Compound, Space group, Functional, Result
TiRh2Pd, P4/mmm, DFT (r2SCAN), electric field gradient (EFG) Vzz at palladium nuclei -3.10 ×10²¹ V/m²; palladium electric field gradient (EFG) asymmetry parameter 0.00; size of the Pd NMR quadrupolar coupling CQ 49.4 MHz; max. NQR freq. (Pd) 14.8 MHz
Co4MnSe8, F-43m, DFT (r2SCAN), electric field gradient (EFG) Vzz at cobalt nuclei -0.62 ×10²¹ V/m²; cobalt electric field gradient (EFG) asymmetry parameter 0.00; size of the Co NMR quadrupolar coupling CQ 6.25 MHz; max. NQR freq. (Co) 1.34 MHz; electric field gradient (EFG) Vzz at manganese nuclei 0.00 ×10²¹ V/m²
lanthanum dioxymonocyanamide (La2O2(CN2)), P6_3/mmc, DFT (r2SCAN), electric field gradient (EFG) Vzz at oxygen nuclei -0.43 ×10²¹ V/m²; oxygen electric field gradient (EFG) asymmetry parameter 0.00; size of the O NMR quadrupolar coupling CQ 0.269 MHz; max. NQR freq. (O) 0.081 MHz; electric field gradient (EFG) Vzz at nitrogen nuclei 1.33 ×10²¹ V/m²; nitrogen electric field gradient (EFG) asymmetry parameter 0.00
Ba2GaPuS5, Cmc21, r2SCAN+rVV10, electric field gradient (EFG) Vzz at gallium nuclei -5.78 ×10²¹ V/m²; gallium electric field gradient (EFG) asymmetry parameter 0.24; size of the Ga NMR quadrupolar coupling CQ 23.9 MHz; max. NQR freq. (Ga) 12.1 MHz
C21H15N3O, P-1, r2SCAN+rVV10, electric field gradient (EFG) Vzz at oxygen nuclei 17.2 ×10²¹ V/m²; oxygen electric field gradient (EFG) asymmetry parameter 0.71; size of the O NMR quadrupolar coupling CQ 10.6 MHz; max. NQR freq. (O) 2.95 MHz
Ba3FeUS6, R-3c, r2SCAN+rVV10, electric field gradient (EFG) Vzz at sulfur nuclei 2.46 ×10²¹ V/m²; sulfur electric field gradient (EFG) asymmetry parameter 0.58; size of the S NMR quadrupolar coupling CQ 4.12 MHz; max. NQR freq. (S) 2.17 MHz
CaAl2S4, Pnma, DFT (r2SCAN), electric field gradient (EFG) Vzz at calcium nuclei -1.67 ×10²¹ V/m²; calcium electric field gradient (EFG) asymmetry parameter 0.45; size of the Ca NMR quadrupolar coupling CQ 1.65 MHz; max. NQR freq. (Ca) 0.346 MHz
Bi2InCrO6, P2_1/c, r2SCAN+U, electric field gradient (EFG) Vzz at bismuth nuclei -12.0 ×10²¹ V/m²; bismuth electric field gradient (EFG) asymmetry parameter 0.70; size of the Bi NMR quadrupolar coupling CQ 122 MHz; max. NQR freq. (Bi) 19.6 MHz; electric field gradient (EFG) Vzz at indium nuclei -2.63 ×10²¹ V/m²; indium electric field gradient (EFG) asymmetry parameter 0.88
Tb3Mn3Ga2Si, P-62m, DFT (r2SCAN), electric field gradient (EFG) Vzz at manganese nuclei 3.28 ×10²¹ V/m²; manganese electric field gradient (EFG) asymmetry parameter 0.82; size of the Mn NMR quadrupolar coupling CQ 26.2 MHz; max. NQR freq. (Mn) 7.13 MHz; electric field gradient (EFG) Vzz at gallium nuclei 3.10 ×10²¹ V/m²; gallium electric field gradient (EFG) asymmetry parameter 0.90
Sc6InAl3, P2_1/m, DFT (r2SCAN), electric field gradient (EFG) Vzz at indium nuclei -1.80 ×10²¹ V/m²; indium electric field gradient (EFG) asymmetry parameter 0.19; size of the In NMR quadrupolar coupling CQ 33.7 MHz; max. NQR freq. (In) 5.60 MHz
YbAgGa2, Pnma, DFT (r2SCAN), electric field gradient (EFG) Vzz at silver nuclei 3.80 ×10²¹ V/m²; silver electric field gradient (EFG) asymmetry parameter 0.06
CrFe5Pt6, Cmmm, DFT (r2SCAN), electric field gradient (EFG) Vzz at chromium nuclei -1.77 ×10²¹ V/m²; chromium electric field gradient (EFG) asymmetry parameter 0.07; size of the Cr NMR quadrupolar coupling CQ 6.41 MHz; max. NQR freq. (Cr) 3.21 MHz
ZrTiF6, R-3m, r2SCAN+U, electric field gradient (EFG) Vzz at zirconium nuclei 0.37 ×10²¹ V/m²; zirconium electric field gradient (EFG) asymmetry parameter 0.15; size of the Zr NMR quadrupolar coupling CQ 1.56 MHz; max. NQR freq. (Zr) 0.465 MHz; electric field gradient (EFG) Vzz at titanium nuclei 5.45 ×10²¹ V/m²; titanium electric field gradient (EFG) asymmetry parameter 0.08
LaSbSe, Imm2, r2SCAN+rVV10, electric field gradient (EFG) Vzz at lanthanum nuclei 1.33 ×10²¹ V/m²; lanthanum electric field gradient (EFG) asymmetry parameter 0.02; size of the La NMR quadrupolar coupling CQ 6.62 MHz; max. NQR freq. (La) 1.42 MHz; electric field gradient (EFG) Vzz at selenium nuclei -4.88 ×10²¹ V/m²; selenium electric field gradient (EFG) asymmetry parameter 0.01
YPdCu2Ga4, R-3m, DFT (r2SCAN), electric field gradient (EFG) Vzz at yttrium nuclei -0.81 ×10²¹ V/m²; yttrium electric field gradient (EFG) asymmetry parameter 0.00; electric field gradient (EFG) Vzz at palladium nuclei -3.71 ×10²¹ V/m²; palladium electric field gradient (EFG) asymmetry parameter 0.00; size of the Pd NMR quadrupolar coupling CQ 59.2 MHz; max. NQR freq. (Pd) 17.8 MHz
Sc3NiPd, P2_1/m, DFT (r2SCAN), electric field gradient (EFG) Vzz at nickel nuclei -7.48 ×10²¹ V/m²; nickel electric field gradient (EFG) asymmetry parameter 0.66; size of the Ni NMR quadrupolar coupling CQ 29.3 MHz; max. NQR freq. (Ni) 15.7 MHz; electric field gradient (EFG) Vzz at palladium nuclei -8.81 ×10²¹ V/m²; palladium electric field gradient (EFG) asymmetry parameter 0.21
CaGaAlSe4, P4/nbm, r2SCAN+rVV10, electric field gradient (EFG) Vzz at calcium nuclei 0.81 ×10²¹ V/m²; calcium electric field gradient (EFG) asymmetry parameter 0.00; size of the Ca NMR quadrupolar coupling CQ 0.800 MHz; max. NQR freq. (Ca) 0.171 MHz; electric field gradient (EFG) Vzz at gallium nuclei -1.35 ×10²¹ V/m²; gallium electric field gradient (EFG) asymmetry parameter 0.00
SrCa2YPt, P4/mmm, DFT (r2SCAN), electric field gradient (EFG) Vzz at strontium nuclei 1.62 ×10²¹ V/m²; strontium electric field gradient (EFG) asymmetry parameter 0.00; size of the Sr NMR quadrupolar coupling CQ 12.0 MHz; max. NQR freq. (Sr) 2.00 MHz; electric field gradient (EFG) Vzz at calcium nuclei -5.38 ×10²¹ V/m²; calcium electric field gradient (EFG) asymmetry parameter 0.06
V4Ga2N, I4_1/amd, DFT (r2SCAN), electric field gradient (EFG) Vzz at gallium nuclei -6.15 ×10²¹ V/m²; gallium electric field gradient (EFG) asymmetry parameter 0.16; size of the Ga NMR quadrupolar coupling CQ 25.4 MHz; max. NQR freq. (Ga) 12.8 MHz; electric field gradient (EFG) Vzz at nitrogen nuclei -0.42 ×10²¹ V/m²; nitrogen electric field gradient (EFG) asymmetry parameter 0.50
K2NaH3, P-3m1, DFT (r2SCAN), electric field gradient (EFG) Vzz at potassium nuclei -1.22 ×10²¹ V/m²; potassium electric field gradient (EFG) asymmetry parameter 0.00; size of the K NMR quadrupolar coupling CQ 1.77 MHz; max. NQR freq. (K) 0.887 MHz; electric field gradient (EFG) Vzz at sodium nuclei 0.54 ×10²¹ V/m²; sodium electric field gradient (EFG) asymmetry parameter 0.00
CsIn2VCl6, P2_1/c, r2SCAN+U+rVV10, electric field gradient (EFG) Vzz at cesium nuclei 9.86 ×10²¹ V/m²; cesium electric field gradient (EFG) asymmetry parameter 0.09; size of the Cs NMR quadrupolar coupling CQ 0.818 MHz; max. NQR freq. (Cs) 0.175 MHz; electric field gradient (EFG) Vzz at indium nuclei 3.44 ×10²¹ V/m²; indium electric field gradient (EFG) asymmetry parameter 0.57
Nb2Co3Ge, P63/mmc, DFT (r2SCAN), electric field gradient (EFG) Vzz at niobium nuclei -4.81 ×10²¹ V/m²; niobium electric field gradient (EFG) asymmetry parameter 0.00; size of the Nb NMR quadrupolar coupling CQ 37.2 MHz; max. NQR freq. (Nb) 6.20 MHz; electric field gradient (EFG) Vzz at cobalt nuclei -3.19 ×10²¹ V/m²; cobalt electric field gradient (EFG) asymmetry parameter 0.26
K2CeHo2S6, C2/m, r2SCAN+rVV10, electric field gradient (EFG) Vzz at potassium nuclei -1.64 ×10²¹ V/m²; potassium electric field gradient (EFG) asymmetry parameter 0.02; size of the K NMR quadrupolar coupling CQ 2.38 MHz; max. NQR freq. (K) 1.19 MHz; electric field gradient (EFG) Vzz at cerium nuclei 7.17 ×10²¹ V/m²; cerium electric field gradient (EFG) asymmetry parameter 0.10
Nb3VSe6, P6_322, DFT (r2SCAN), electric field gradient (EFG) Vzz at vanadium nuclei 1.63 ×10²¹ V/m²; vanadium electric field gradient (EFG) asymmetry parameter 0.00; size of the V NMR quadrupolar coupling CQ 2.05 MHz; max. NQR freq. (V) 0.440 MHz; electric field gradient (EFG) Vzz at selenium nuclei 4.61 ×10²¹ V/m²; selenium electric field gradient (EFG) asymmetry parameter 0.19